DFT results

Within HSE06 hybrid DFT, TlThF5 [P21/c] is found to have a calculated band gap of 5.9 eV.
Within r2SCAN meta-GGA, orthorhombic BaAgCd2 [Cmcm, no. 63] is found to have a calculated band gap of 0.0 eV.
Within HSE06 hybrid DFT, tetragonal VNb2Mo5 [I4/mmm, no. 139] is found to have a calculated band gap of 0.0 eV.
Ba4SbBr3 [P2/c] was studied in HSE06 hybrid DFT, where its calculated band gap equals 0.0 eV.
monoclinic Cu2ZnSiTeS3 [Cm, no. 8] was studied in HSE06 hybrid DFT, where its calculated band gap equals 1.9 eV.
orthorhombic Ga2AlAsP2 [C222_1, no. 20] was studied in r2SCAN meta-GGA, where its calculated band gap equals 1.8 eV.
Within SCAN, scheelite SrWO4 [I4_1/a, no. 88] is found to have a calculated band gap of 5.0 eV.
tetragonal Ru4IrPdGe2 [P-4m2, no. 115] (cell parameters taken from Fe4IrPdGe2) was studied in HSE06 hybrid DFT (remark: doubtful: it relaxed to a cell whose proportions differ from the given one's by over 8%), where its calculated band gap equals 0.0 eV.
A random alloy of Ti0.625Zr0.375O2 [Pbca] was studied in HSE06 hybrid DFT, where its calculated band gap equals 4.2 eV.
cubic Mg3Hg12TiS16 [I-43m, no. 217] was studied in r2SCAN+rVV10, where its calculated band gap equals 0.0 eV.
Within r2SCAN meta-GGA, tetragonal Sc5AgGa2 [I4/mcm, no. 140] is found to have a calculated band gap of 0.0 eV.
monoclinic Sr2CaMgSe4 [P2/m, no. 10] was studied in r2SCAN+rVV10, where its calculated band gap equals 2.6 eV.
HfTi4Te10 [P-3m1] was studied in HSE06 hybrid DFT, where its calculated band gap equals 0.0 eV.
Within GW (G₀W₀@PBE), tetragonal Rb2SeBr4 [I4/mmm, no. 139] is found to have a calculated band gap of 3.8 eV.
Within HSE06 hybrid DFT, tetragonal Fr2RbPdF6 [I4/mmm, no. 139] is found to have a calculated band gap of 2.9 eV.
Within r2SCAN+rVV10, BaGdAuSe2S [Cmcm] is found to have a calculated band gap of 1.5 eV.
monoclinic NdPaSe4 [C2/m, no. 12] was studied in HSE06 hybrid DFT (remark: 4f levels left out), where its calculated band gap equals 1.8 eV.
hexagonal Nb2Co3Zn [P6_3/mmc, no. 194] was studied in r2SCAN meta-GGA, where its calculated band gap equals 0.0 eV.
monoclinic CsW(O2)F5 [C2, no. 5] was studied in HSE06 hybrid DFT, where its calculated band gap equals 4.3 eV.
Within HSE06 hybrid DFT, monoclinic C14H18O8 [P2_1, no. 4] is found to have a calculated band gap of 6.3 eV.
stannite-type Cu2CdSnSe4 was studied in r2SCAN+rVV10, where its calculated band gap equals 0.0 eV. When it is measured, the band gap is 0.96 eV (tetragonal).
Within r2SCAN+rVV10, Ba5InI4 [I4/m] is found to have a calculated band gap of 0.0 eV.
Within HSE06 hybrid DFT, rhombohedral ordered LaSb0.5P0.5 [R-3m, no. 166] is found to have a calculated band gap of 0.0 eV.
GaB2As3 [P63mc] was studied in DFT-LDA (remark: doubtful: the gap is so narrow that the bands may be crossed or inverted), where its calculated band gap equals 0.1 eV.